Simulation summary

calcium lanthanum tin oxide (CaLa2SnO6) (R3); r2SCAN; min. optical phonon freq. at Γ (imag. as negative) 80.35 cm-1; average high-frequency dielectric constant 4.139; n∞ (orientational average) 2.034; birefringence (ne − no) -0.077